Gd3GeO5N in #36 by r2SCAN -> cell volume (40 atoms) 559.2 Å³
NpPu4O10 in I4/m by r2SCAN -> cell volume 394.5 Å³, number of formula units Z 2
Pb4Sn4Se2Te5S in #12 by CAM-B3LYP -> cell volume 1036 Å³, number of atoms in the cell 32
intermetallic YNi2Tl in #51 by r2SCAN -> cell volume 143.6 Å³, number of atoms in the cell 8
Bi2Mg8O11 (bismuth magnesium oxide) in #2 by HSE06 -> cell volume (Z = 2) 470.4 Å³
Cu4InSn2Sb (copper indium tin antimonide) in #25 by r2SCAN+rVV10 -> cell volume (Z = 1) 143.2 Å³
YTiTa2O8 (yttrium titanium tantalum oxide) in #3 by SevenNet-0 (machine-learned potential) -> cell volume 148.6 Å³, number of formula units Z 1
Fe2NiCu in Cm by PET-OMat-S (machine-learned potential) -> cell volume (Z = 2) 91.93 Å³, volume per atom 11.49 Å³
ZrHfSi2 (zirconium hafnium silicide) in #11 by PET-MAD-S 1.6 (machine-learned potential) -> cell volume (8 atoms) 138.5 Å³, volume per atom 17.31 Å³
hafnium disulfide in #136 by PET-OMat-S (machine-learned potential) -> cell volume 137.2 Å³, number of formula units Z 2
Tl2CuAsO4 in #14 by r2SCAN+U -> cell volume 592.6 Å³, number of formula units Z 4
intermetallic Mn2VAl3 in #123 by PBEsol -> cell volume (6 atoms) 79.31 Å³, volume per atom 13.22 Å³
diamond-cubic germanium by PBEsol -> cell volume 182.6 Å³, number of atoms in the cell 8
BaSrHg2O4 in R3m by HSEsol -> cell volume (hexagonal axes, 24 atoms) 502.3 Å³
half-Heusler LiMnAs by r2SCAN+rVV10 -> cell volume (Z = 4) 213.4 Å³
Ta3TiV2N6 (tantalum titanium vanadium nitride) in #174 by PET-OMAD-S (machine-learned potential) -> cell volume (Z = 1) 123.6 Å³
GaAl2P2As in #119 by PET-OMAD-S (machine-learned potential) -> cell volume (12 atoms) 253.6 Å³, volume per atom 21.13 Å³
TiVRe2 in Fm-3m by r2SCAN -> cell volume (16 atoms) 229.1 Å³
In2AlAs2Sb in #44 by r2SCAN -> cell volume (12 atoms) 344.0 Å³
C8H18N2O9 in #13 by r2SCAN+rVV10 -> cell volume 598.7 Å³, number of atoms in the cell 74, volume per atom 8.090 Å³
Eu2STe in #123 by r2SCAN -> cell volume 121.7 Å³, number of atoms in the cell 4, volume per atom 30.42 Å³
Re6C3N in #187 by r2SCAN -> cell volume (Z = 2) 222.8 Å³, volume per atom 11.14 Å³
Y2GeSiO7 in #8 by PBEsol -> cell volume (22 atoms) 296.4 Å³, volume per atom 13.47 Å³
Ag2Cu3F8 (silver copper fluoride) in #12 by r2SCAN -> cell volume (Z = 2) 356.1 Å³